crystal; space group; method; result
rhombohedral Pt3Co; R-3m; r2SCAN; unit cell volume (hexagonal axes, 12 atoms) 173.2 Å³
hexagonal SnZnY; P63/mmc; PET-OMAD-S (machine-learned potential); "unit cell volume (6 atoms) 130.8 Å³; volume per atom 21.81 Å³"
orthorhombic yttrium ultraphosphate; -; r2SCAN; "unit cell volume 999.2 Å³; number of formula units Z 4; volume per atom 12.49 Å³"
tetragonal WLaO4; I41/a; PET-MAD-S 1.6 (machine-learned potential); "unit cell volume 342.2 Å³; number of formula units Z 4"
monoclinic Rb4CsF5; C2/m; PBEsol; "unit cell volume 458.4 Å³; number of formula units Z 2; volume per atom 22.92 Å³"
hexagonal AlHf2; P-62m; r2SCAN; unit cell volume (Z = 2) 121.3 Å³
monoclinic PtNb; P2/m; PBEsol; "unit cell volume (6 atoms) 95.04 Å³; volume per atom 15.84 Å³"
monoclinic Bi3LiS5; C2/m; r2SCAN+rVV10; unit cell volume (36 atoms) 860.0 Å³
Rb2CuAuI6; I4/mmm; r2SCAN; "unit cell volume 801.3 Å³; number of formula units Z 2"
tetragonal In2PAs; P-4m2; PET-OMAD-S (machine-learned potential); "unit cell volume 107.1 Å³; number of atoms in the cell 4"
GeNbO3; Amm2; PBE; "unit cell volume 135.5 Å³; number of atoms in the cell 10"
PrNiIn4; Cmcm; r2SCAN; "unit cell volume 542.4 Å³; number of atoms in the cell 24"
Y6GeSe4; Cmcm; r2SCAN+rVV10; "unit cell volume 1084 Å³; number of atoms in the cell 44"
Na2CdSnS4; I-4; PBEsol; "unit cell volume 421.3 Å³; number of atoms in the cell 16"
C15 HfV2; Fd-3m; r2SCAN; "unit cell volume 387.5 Å³; number of formula units Z 8"
monoclinic CoCa3C4; C2/m; PBEsol; unit cell volume (Z = 2) 237.8 Å³
orthorhombic GaAlIrZr; Cmc21; SevenNet-l3i5 (machine-learned potential); "unit cell volume 273.0 Å³; number of atoms in the cell 16; volume per atom 17.06 Å³"
rhombohedral MgSi2P2Cl2; R-3m; r2SCAN+rVV10; "unit cell volume (hexagonal axes, 21 atoms) 448.6 Å³; volume per atom 21.36 Å³"
orthorhombic caesium nitrate; Pmmn; PBEsol; unit cell volume (10 atoms) 171.9 Å³
triclinic YbNaP2S6; P-1; MS2; unit cell volume (Z = 2) 449.6 Å³
Ac2RuO6; P212121; r2SCAN; unit cell volume (36 atoms) 556.2 Å³
NaYSn; P-62m; r2SCAN; unit cell volume (9 atoms) 245.5 Å³
Hf2Fe17; R-3m; r2SCAN; unit cell volume (hexagonal axes, Z = 3) 742.7 Å³
wurtzite cadmium(II) selenide; P63mc; r2SCAN; "unit cell volume (4 atoms) 115.4 Å³; volume per atom 28.85 Å³"
HfPtSi; F-43m; PBEsol; "unit cell volume 219.9 Å³; number of atoms in the cell 12"
LiNbO3-type zinc tin trioxide; R3c; SevenNet-l3i5+D3(BJ) (machine-learned potential); "unit cell volume (hexagonal axes) 345.7 Å³; number of atoms in the cell 30"
Cu2GaBS4; I-4; r2SCAN; "unit cell volume 260.1 Å³; number of atoms in the cell 16"
triclinic Sr4As2ClBr; P-1; PET-MAD-S 1.6 (machine-learned potential); "unit cell volume 504.9 Å³; number of formula units Z 2"
monoclinic Al2ZnAg2S5; Cm; PBEsol; unit cell volume (Z = 2) 408.6 Å³
manganese metatitanate-I; -; r2SCAN; "unit cell volume (hexagonal axes) 323.4 Å³; number of atoms in the cell 30"
blossite (copper divanadate); -; r2SCAN; "unit cell volume 1124 Å³; number of atoms in the cell 88; volume per atom 12.77 Å³"
tetragonal FeCs2H4; I4/mmm; LDA; unit cell volume (14 atoms) 299.1 Å³